First-principles data

Compound; Space group; Method; Result
rhombohedral BaAu9Bi2; R-3m; DFT (r2SCAN); "electrons per atom (filled shells, Ba 5p) 6.0; band centre from the Fermi level (filled shells, Ba 5p) -13.70 eV; electrons per atom (filled shells, Au 5d) 9.8; band centre from the Fermi level (filled shells, Au 5d) -4.38 eV; electrons per atom (filled shells, Bi 6s) 2.0; band centre from the Fermi level (filled shells, Bi 6s) -10.85 eV"
monoclinic LaPt2Sn2; P21/m; DFT (r2SCAN); "electrons per atom (filled shells, La 5d) 2.1; band centre from the Fermi level (filled shells, La 5d) -2.54 eV; electrons per atom (filled shells, La 4f) 0.2; band centre from the Fermi level (filled shells, La 4f) -1.91 eV; electrons per atom (filled shells, Pt 5d) 9.0; band centre from the Fermi level (filled shells, Pt 5d) -3.60 eV"
Sc4Sb2PSe; P2/m; DFT (r2SCAN); "electrons per atom (filled shells, Sc 3d) 1.8; band centre from the Fermi level (filled shells, Sc 3d) -2.86 eV; electrons per atom (filled shells, Sb 5s) 1.6; band centre from the Fermi level (filled shells, Sb 5s) -9.70 eV; electrons per atom (filled shells, Sb 5p) 4.0; band centre from the Fermi level (filled shells, Sb 5p) -2.79 eV"
C7H7NO6Zn; C2/c; r²SCAN+rVV10; "electrons per atom (filled shells, C 2p) 2.5; band centre from the valence band top (filled shells, C 2p) -5.12 eV; electrons per atom (filled shells, O 2p) 4.9; band centre from the valence band top (filled shells, O 2p) -3.17 eV"
BaIn; I4/mmm; DFT (r2SCAN); "electrons per atom (filled shells, Ba 5p) 6.0; band centre from the Fermi level (filled shells, Ba 5p) -14.13 eV; electrons per atom (filled shells, In 5s) 1.5; band centre from the Fermi level (filled shells, In 5s) -4.99 eV; electrons per atom (filled shells, In 5p) 2.7; band centre from the Fermi level (filled shells, In 5p) -1.26 eV"
VB; Pnma; DFT (r2SCAN); "electrons per atom (filled shells, V 3d) 3.9; band centre from the Fermi level (filled shells, V 3d) -2.52 eV; electrons per atom (filled shells, B 2p) 2.6; band centre from the Fermi level (filled shells, B 2p) -4.55 eV"
cubic Co5MnS8; F-43m; DFT (r2SCAN); "electrons per atom (filled shells, Co 3d) 7.6; band centre from the valence band top (filled shells, Co 3d) -1.87 eV; electrons per atom (filled shells, Mn 3d) 5.3; band centre from the valence band top (filled shells, Mn 3d) -2.89 eV; electrons per atom (filled shells, S 3p) 4.6; band centre from the valence band top (filled shells, S 3p) -3.88 eV"
tetragonal Ag5(AsO4)Se; P4/nmm; DFT (r2SCAN); "electrons per atom (filled shells, O 2p) 5.0; band centre from the valence band top (filled shells, O 2p) -3.95 eV; electrons per atom (filled shells, Se 4p) 4.7; band centre from the valence band top (filled shells, Se 4p) -3.14 eV"